DFT results

Within DFT-r2SCAN, SnTiBa2O6(1 1 0) (Fm-3m, cubic) is found to have a surface energy of 1.28 J m⁻². Zn2NCl(1 1 0) (Pna21, orthorhombic) was studied in DFT-r2SCAN, where its surface energy equals 0.71 J m⁻². The (010) surface of La2AgSi2 (C2/m) (8.9 Å film) was studied in PET-OMAD-S (machine-learned potential), where its surface energy equals 1.06 J m⁻². Within DFT-r2SCAN, GaNi18O38(01-12) (R-3, rhombohedral) is found to have a surface energy of 0.97 J m⁻². Within DFT-r2SCAN, RuZn9Mg17O27(11-20) (R3m, rhombohedral) is found to have a surface energy of 2.15 J m⁻². PdPt2Ge4(11-20) (R-3m, rhombohedral) (6.0 Å film) was studied in DFT-PBEsol, where its surface energy equals 1.05 J m⁻². Within DFT-r2SCAN, CaSnAs2O8(0 0 1) (C2/m, monoclinic) (outermost layer a half layer of Ca, subsurface O) is found to have a surface energy of 0.74 J m⁻². The (111) surface of MgMoO4 (P-1) was studied in DFT-r2SCAN, where its surface energy equals 0.77 J m⁻². Within DFT-r2SCAN, the (100) surface of Sc2SiSe (I41/amd) is found to have a surface energy of 0.73 J m⁻². HgAg2GeTeSe3(1 1 0) (Cm, monoclinic) was studied in r2SCAN+rVV10, where its surface energy equals 0.37 J m⁻². V-phase AlSc2Si2(1 0 0) was studied in DFT-PBEsol, where its surface energy equals 1.54 J m⁻². The (010) surface of RbSbO2 (C2/c) was studied in DFT-r2SCAN, where its surface energy equals 0.16 J m⁻². The (001) surface of HfTiO4 (I41/a) (ending in 2 O over HfTi) was studied in DFT-r2SCAN, where its surface energy equals 1.17 J m⁻². Within DFT-r2SCAN, SnHfGeO6(1 0 0) (P42nm, tetragonal) is found to have a surface energy of 1.33 J m⁻². Mo2W2C3(10-10) (P63/mmc, hexagonal) was studied in DFT-PBEsol, where its surface energy equals 3.41 J m⁻². Within r2SCAN+rVV10, BiCs3O(3 1 0) (Cm, monoclinic) is found to have a surface energy of 0.26 J m⁻².